Simulation summary

compound; space group; system; theory; result
Fe2AlSi; P4/mmm; -; r²SCAN; "CIELAB lightness 75; colour coordinate b* 7; chroma (C*ab) 7"
monoclinic holmium(III) oxide; -; evaluated at temperature T = 300 K; r²SCAN; "frequency at 50% cumulative lattice thermal conductivity 52 cm-1; frequency at 90% cumulative lattice thermal conductivity 172 cm-1"
La3Ge3Br2; No. 12; -; r2SCAN+rVV10; "Im ε_inter at ħω = 3 eV 11; Im ε_inter at ħω = 5 eV 6.8"
Ca3Ag2In7; R-3m; -; r²SCAN; "bare plasma frequency ωpl 5.24 eV; RMS Fermi velocity 8.32 ×10⁵ m/s; ρ0λ product 15.8 ×10⁻¹⁶ Ω m²; lowest Drude plasma frequency 3.90 eV; max. plasma freq. 5.80 eV; ρλ product along the best axis 13.4 ×10⁻¹⁶ Ω m²"
Mn2CoAl; No. 216; -; r²SCAN; "bare plasma frequency ωpl 1.07 eV; RMS Fermi velocity 1.52 ×10⁵ m/s; ρ0λ product 68.8 ×10⁻¹⁶ Ω m²; transport spin polarization Pt 72 %"
Ag2Zn(SCN)4; No. 15; -; r²SCAN; "electron effective mass for density of states calculations 1.9 m0; effective DOS Nc (T = 300 K) 6.5e+19 per cm³; energy separation to the next conduction band 0.44 eV; hole effective mass 7.2 m0; effective hole mass for density of states calculations 7.9 m0; valence band effective density of states Nv at 300 K 5.6e+20 per cm³"
MnPd3; No. 139; -; r²SCAN; "wavelength at the reflectance minimum 750 nm; R_min at the reflectivity dip 56 %"
AlB2N3; No. 44; -; HSE06+BSE; n(589 nm) with excitonic effects 2.224
Rb2Sc2PaS6; No. 12; -; r2SCAN+rVV10; "C44 19.0 GPa; C55 17.0 GPa; C66 31.7 GPa; C15 -6.4 GPa; C25 8.3 GPa; C35 0.8 GPa"
InAlN2; No. 166; +1.6% biaxial (11-20) strain at constant perpendicular cell length; PET-MAD-S 1.6+D3(BJ) (machine-learned potential); "strain energy per atom 8.829 meV/atom; average in-plane stress (tensile positive) 8.253 GPa"
Zn2Sn2As3N; C2; Li on Zn's site; r2SCAN with HSE06 band edges; "(0/1-) acceptor level above the valence band 0.01 eV; (0/1-) acceptor level below the conduction band 0.27 eV"
cubic double perovskite Ba2YBiO6; -; CB electrons; r2SCAN+SOC; "Seebeck coefficient at 900 K and a carrier concentration of 1e+18 cm⁻³ -665 μV K⁻¹; Seebeck coefficient at 900 K and a carrier concentration of 1e+19 cm⁻³ -467 μV K⁻¹; Seebeck coefficient at 900 K and a carrier concentration of 1e+20 cm⁻³ -273 μV K⁻¹; Seebeck coefficient at 900 K and a carrier concentration of 1e+21 cm⁻³ -106 μV K⁻¹"